Computed values

Crystal, Symmetry, Method, Remark, Result
BaPb2F6, I4/mmm, r2SCAN+U, -, net moment per formula unit 0.00 μB
Mg3Co3(AsO4)4, #14, r2SCAN+U, -, net moment 0.00 μB/formula unit
Zr5Ta3C8, #166, PBE, -, magnetic moment 0.00 μB/formula unit
ZnAlAsTe, #31, r2SCANh, -, M_tot 0.00 μB per formula unit
MnSb2O6, P-31m, HSE12s, other calculations of this phase find no net moment, M_tot 5.00 μB per formula unit
BaZnOTe, #63, HSEsol, -, total magnetic moment 0.00 μB/formula unit
Tc2PdPt8, #12, r2SCAN, -, total spin moment 0.00 μB/formula unit
Ca2NiFeO4, #139, r2SCAN, -, total magnetic moment 4.39 μB per formula unit
Hf2B, Pnma, r2SCAN, -, total magnetic moment per formula unit 0.00 μB
germanium disulphide (GeS2), #137, PBE, -, magnetic moment 0.00 μB/formula unit
Sc2NbRu3, #65, r2SCAN, -, total spin moment per formula unit 0.00 μB
Li3Fe3NbO8, R-3m, PW91, another spin order may be lower, total magnetic moment per formula unit 14.00 μB
Mo14Al11B14, #65, r2SCAN, -, net magnetisation per formula unit 0.00 Bohr magnetons
calcium fluorotitanate (CaTiF6), #74, r2SCAN, -, total magnetic moment per formula unit 0.00 μB
Li2BeTeBr2, R3m, r2SCAN, -, total magnetic moment 0.00 μB per formula unit
(NHCl2)(Cl2), #12, r2SCAN+D3, -, net moment per formula unit 0.00 μB
Nb2CBr2, #166, r2SCAN+rVV10, -, magnetic moment per formula unit 0.00 μB
Ce2NiRu, #14, r2SCAN, -, magnetic moment 0.00 μB per formula unit
MoVS4, #187, optB88-vdW, -, net moment 0.72 μB/formula unit
Hg5In2S8, C2, r2SCAN, -, total spin moment 0.00 μB per formula unit
Ni7Cu, Fm-3m, PBEsol, -, net magnetic moment 3.88 μB per formula unit
Ba2SrI6, #189, r2SCAN+rVV10, -, net magnetic moment 0.00 μB/formula unit
beryllium carbonate (BeCO3), #135, r2SCAN, -, magnetic moment per formula unit 0.00 μB
LaRhSi, #129, PBE, -, net moment per formula unit 0.00 μB